formula	symmetry	method	Sommerfeld coefficient γ [mJ/(mol K²)]
NiCu	C2/m	PBEsol+DMFT	8.772